Mn2ZnN (R3m); r2SCAN meta-GGA; total magnetic moment per atom: 0.00 μB per atom
Cs2 Eu1 I4 (I4/mmm, tetragonal); r2SCAN+rVV10; total magnetic moment per atom: 1.00 μB per atom
Gd2 O5 Pt1 Ra1 (P4/mbm, tetragonal); r2SCAN meta-GGA; total magnetic moment per atom: 0.00 μB per atom
Al3 Fe4 Mn1 (P4/mmm, tetragonal); HSE06 hybrid DFT (remark: doubtful: it relaxed to a cell whose proportions differ from the given one's by over 8%); total magnetic moment per atom: 1.85 μB per atom
Cr2 Ni1 O6 Sn1 (R3, rhombohedral); HSE06 hybrid DFT; total magnetic moment per atom: 0.40 μB per atom
Cr2 Hf1 N5 Ti2 (R3m, rhombohedral), +2.4% (0001) biaxial strain, out-of-plane dimension fixed; r2SCAN+rVV10; total magnetic moment per atom: 0.54 μB per atom
N5 O1 U6 (C2/m, monoclinic); r2SCAN meta-GGA; total magnetic moment per atom: 0.00 μB per atom
Pt2 Se3 (C2/m, monoclinic); r2SCAN meta-GGA; total magnetic moment per atom: 0.00 μB per atom
Ca2BiO2(AsO4) (Cmc21); r2SCAN meta-GGA; total magnetic moment per atom: 0.00 μB per atom
Ga1 K1 Te2 (I-42d, tetragonal); r2SCANh; total magnetic moment per atom: 0.00 μB per atom
Ag2 F8 In1 Na1 (I422, tetragonal); r2SCAN meta-GGA; total magnetic moment per atom: 0.00 μB per atom
F3 H9 N3 V1 (P2_1/c, monoclinic); r2SCAN+U+rVV10; total magnetic moment per atom: 0.12 μB per atom
Mo4 Re1 Ta3 (P4/mmm, tetragonal); r2SCAN meta-GGA; total magnetic moment per atom: 0.00 μB per atom
Au1 Cl8 Ga2 (C2/m, monoclinic); r2SCAN+rVV10; total magnetic moment per atom: 0.00 μB per atom
Fe2 Mo1 Ni1 (P4/mmm, tetragonal); r2SCAN meta-GGA; total magnetic moment per atom: 0.55 μB per atom
Cd1 F6 Mo1 (R-3, rhombohedral), +1.6% biaxial strain parallel to (0001); DFT (PBEsol); total magnetic moment per atom: 0.25 μB per atom